Calculated properties

According to r²SCAN+rVV10 with HSE06 band edges, lanthanum replacing barium in hexagonal BaAgAs (#194) (in the growth environment that most promotes this defect) has an E_form at the VBM (q = +1) of 0.59 eV and an E_form at the VBM (q = 0) of 1.28 eV. At the r²SCAN with HSE06 band edges level, phosphorus replacing germanium in triclinic ordered Ge₀.₃₁₂₅Si₀.₆₈₇₅ (#1) (at (0.0, 0.87, 0.37) on Wyckoff site 1a, growth optimized to form this defect) (remark: further charges may be stable) shows an E_form at the VBM (q = +1) of -0.10 eV and an E_form at the VBM (q = 0) of 0.96 eV. According to r²SCAN with HSE06 band edges, neodymium replacing calcium in gamma-dicalcium silicate (#62) (4c site (0.22, 0.25, 0.49), most favorable growth conditions for this defect) (remark: further charges may be stable) has an E_form at the VBM (q = +1) of -4.02 eV. At the r²SCAN+rVV10 with HSE06 band edges level, thulium replacing cesium in anti-CdCl2-type cesium oxide (#166) (in the growth environment that most promotes this defect) (remark: further charges may be stable) shows an E_form at the VBM (q = +2) of -1.44 eV and an E_form at the VBM (q = 0) of 1.68 eV. At the r²SCAN with HSE06 band edges level, a vacant chlorine site in monoclinic DyMoO₄Cl (#12) (in the growth environment that most promotes this defect) (remark: further charges may be stable) shows an E_form at the VBM (q = +1) of -1.97 eV and an E_form at the VBM (q = 0) of 0.54 eV. At the r²SCAN+rVV10 with HSE06 band edges level, an oxygen self-interstitial in orthorhombic inverse perovskite Sr₃SiO (in the growth environment that most promotes this defect) (remark: further charges may be stable) shows an E_form at the VBM (q = 0) of 1.15 eV. At the r²SCAN+rVV10 with HSE06 band edges level, indium replacing cadmium in orthorhombic ordered Mg₀.₅Cd₀.₅Te (#26) (in the growth environment that most promotes this defect) shows an E_form at the VBM (q = +1) of -1.01 eV and an E_form at the VBM (q = -1) of 2.83 eV. At the r²SCAN with HSE06 band edges level, Nd vacancy in Nd(IO3)3 (P21/c) (in equilibrium with the phases into which the crystal would decompose) (remark: further charges may be stable) shows an E_form at the VBM (q = +1) of 2.46 eV, an E_form at the VBM (q = 0) of 4.61 eV, an E_form at the VBM (q = -1) of 6.54 eV and an E_form at the VBM (q = -3) of 10.20 eV. At the r²SCAN with HSE06 band edges level, interstitial O in delafossite AgInO2 (R-3m) (in equilibrium with the phases into which the crystal would decompose) (remark: further charges may be stable) shows an E_form at the VBM (q = 0) of 1.84 eV and an E_form at the VBM (q = -1) of 3.64 eV. At the r²SCAN with HSE06 band edges level, fluorine replacing sulfur in tetragonal Hg₂CdZnS₄ (#121) (in the growth environment that most promotes this defect) (remark: further charges may be stable) shows an E_form at the VBM (q = +1) of -0.29 eV and an E_form at the VBM (q = -1) of 2.34 eV. According to r²SCAN with HSE06 band edges, antisite arsenic on the germanium sublattice in cubic Na₈GeAs₄ (#227) (in the growth environment that most promotes this defect) (remark: further charges may be stable) has an E_form at the VBM (q = +1) of -0.04 eV. At the r²SCAN+rVV10 with HSE06 band edges level, antisite indium on the tellurium sublattice in orthorhombic ScInTe₃ (#36) (at (0, 0.06, 0.75) on Wyckoff site 4a, growth optimized to form this defect) (remark: further charges may be stable) shows an E_form at the VBM (q = +3) of 1.57 eV, an E_form at the VBM (q = +2) of 1.98 eV, an E_form at the VBM (q = +1) of 1.59 eV, an E_form at the VBM (q = 0) of 2.31 eV and an E_form at the VBM (q = -1) of 2.99 eV. According to r²SCAN with HSE06 band edges, nitrogen replacing sulfur in monoclinic Zn₃Se₂S (#9) (in the growth environment that most promotes this defect) has an E_form at the VBM (q = +1) of 3.43 eV, an E_form at the VBM (q = 0) of 2.75 eV and an E_form at the VBM (q = -1) of 2.83 eV. At the r²SCAN+rVV10 with HSE06 band edges level, Sb on Sn's site in Sn3TeSe8 (R-3m) (in the growth that favours it most) shows an E_form at the VBM (q = +1) of 0.08 eV, an E_form at the VBM (q = 0) of 0.22 eV and an E_form at the VBM (q = -1) of 0.47 eV. At the r²SCAN+rVV10 with HSE06 band edges level, a vacant fluorine site in tetragonal tungsten oxytetrafluoride (#79) (in the growth environment that most promotes this defect) shows an E_form at the VBM (q = +1) of -3.06 eV, an E_form at the VBM (q = 0) of 1.50 eV and an E_form at the VBM (q = -1) of 8.16 eV. According to r²SCAN with HSE06 band edges, a vacant osmium site in monoclinic OsSbSe (#14) (in the growth environment that most promotes this defect) (remark: further charges may be stable) has an E_form at the VBM (q = 0) of 2.16 eV, an E_form at the VBM (q = -1) of 3.04 eV, an E_form at the VBM (q = -2) of 4.03 eV and an E_form at the VBM (q = -3) of 5.45 eV. At the r²SCAN+rVV10 with HSE06 band edges level, S on F's site in PtOF2 (Pca21) (site 4a at 0.16 0.73 0.17, in equilibrium with the phases into which the crystal would decompose) shows an E_form at the VBM (q = 0) of 3.20 eV. At the r²SCAN+rVV10 with HSE06 band edges level, a vacant antimony site in hexagonal antiperovskite Ba₃SbN (in the growth environment that most promotes this defect) (remark: further charges may be stable) shows an E_form at the VBM (q = +3) of -0.45 eV, an E_form at the VBM (q = +2) of -1.19 eV, an E_form at the VBM (q = +1) of -0.66 eV and an E_form at the VBM (q = 0) of 0.77 eV. According to r²SCAN with HSE06 band edges, a vacant zinc site in tetragonal ordered ZnTe₀.₂Se₀.₈ (#119) (crystallographic site 4e at (0, 0, 0.19), synthesis conditions most favoring the defect) (remark: further charges may be stable) has an E_form at the VBM (q = +2) of 1.88 eV, an E_form at the VBM (q = -1) of 1.94 eV and an E_form at the VBM (q = -2) of 3.13 eV. At the r²SCAN with HSE06 band edges level, a vacant arsenic site in monoclinic Cd₂Si₂AsP₃ (#5) (in the growth environment that most promotes this defect) shows an E_form at the VBM (q = +3) of 1.47 eV, an E_form at the VBM (q = +2) of 1.65 eV, an E_form at the VBM (q = +1) of 1.87 eV, an E_form at the VBM (q = 0) of 2.54 eV, an E_form at the VBM (q = -1) of 3.30 eV and an E_form at the VBM (q = -2) of 5.25 eV. According to r²SCAN+rVV10 with HSE06 band edges, phosphorus replacing silicon in tetragonal Cu₂BeSiTe₄ (#121) (in the growth environment that most promotes this defect) has an E_form at the VBM (q = +1) of 1.56 eV, an E_form at the VBM (q = 0) of 1.73 eV and an E_form at the VBM (q = -1) of 2.29 eV. According to r²SCAN with HSE06 band edges, antisite sulfur on the cadmium sublattice in monoclinic Ag₄CdSi₂S₇ (#9) (in the growth environment that most promotes this defect) has an E_form at the VBM (q = 0) of 1.17 eV, an E_form at the VBM (q = -1) of 2.12 eV and an E_form at the VBM (q = -2) of 3.54 eV. According to r²SCAN+rVV10 with HSE06 band edges, P on S's site in rock-salt SrS (Fm-3m) (in the growth that favours it most) has an E_form at the VBM (q = +3) of -0.16 eV, an E_form at the VBM (q = +2) of 0.41 eV, an E_form at the VBM (q = +1) of 0.54 eV, an E_form at the VBM (q = 0) of 1.17 eV and an E_form at the VBM (q = -1) of 2.78 eV. At the r²SCAN with HSE06 band edges level, manganese replacing magnesium in hexagonal Mg₂Ti₃O₈ (#186) (2b position, (x, y, z) = (1/3, 2/3, 0.39), growth chemical potentials giving the defect its lowest E_form) shows an E_form at the VBM (q = +4) of -8.52 eV, an E_form at the VBM (q = +3) of -7.29 eV, an E_form at the VBM (q = +2) of -6.09 eV, an E_form at the VBM (q = +1) of -3.17 eV and an E_form at the VBM (q = 0) of -0.05 eV. At the r²SCAN+rVV10 with HSE06 band edges level, phosphorus replacing arsenic in tetragonal BaGe₂As₂ (#105) (in the growth environment that most promotes this defect) shows an E_form at the VBM (q = 0) of 0.06 eV. At the r²SCAN with HSE06 band edges level, vanadium replacing copper in monoclinic SrCuInS₃ (#11) (in the growth environment that most promotes this defect) shows an E_form at the VBM (q = -2) of 5.31 eV and an E_form at the VBM (q = -3) of 7.65 eV. According to r²SCAN with HSE06 band edges, a vacant nitrogen site in tetragonal magnesium germanium nitride (#122) (reservoirs: phases into which the host would decompose) has an E_form at the VBM (q = +3) of -1.02 eV, an E_form at the VBM (q = +2) of -0.74 eV, an E_form at the VBM (q = +1) of -0.31 eV, an E_form at the VBM (q = 0) of 2.40 eV and an E_form at the VBM (q = -1) of 5.68 eV. At the r²SCAN with HSE06 band edges level, As vacancy in chalcopyrite GaAlAs2 (I-42d) (in the growth that favours it most) (remark: further charges may be stable) shows an E_form at the VBM (q = -3) of 7.65 eV. According to r²SCAN with HSE06 band edges, nitrogen replacing oxygen in rhombohedral KZn₂(BO₃)Cl₂ (#155) (in the growth environment that most promotes this defect) has an E_form at the VBM (q = 0) of 2.23 eV and an E_form at the VBM (q = -1) of 5.33 eV. At the r²SCAN+rVV10 with HSE06 band edges level, fluorine replacing selenium in orthorhombic KCu₂NbSe₄ (#40) (4b site (0.25, 0.29, 0.49), under growth conditions most favorable to the defect) shows an E_form at the VBM (q = +1) of 0.51 eV, an E_form at the VBM (q = 0) of 1.82 eV and an E_form at the VBM (q = -1) of 3.71 eV. According to r²SCAN with HSE06 band edges, erbium replacing calcium in cubic perovskite cesium calcium fluoride (#221) (in the growth environment that most promotes this defect) (remark: further charges may be stable) has an E_form at the VBM (q = +1) of -7.22 eV and an E_form at the VBM (q = -1) of 10.65 eV. According to r²SCAN+rVV10 with HSE06 band edges, lithium replacing zinc in kesterite AgCuZnSnSe₄ (in the growth environment that most promotes this defect) has an E_form at the VBM (q = 0) of 0.67 eV and an E_form at the VBM (q = -1) of 0.70 eV.